Compound & Symmetry & Theory & Remark & Energy of mixing from Au2Cu and Au2Zn in the C2/m structure [meV/atom] \\
\hline
Au6CuZn2 & P-1 & DFT-LDA & doubtful: it includes the strain energy of another functional's geometry & -20.05 \\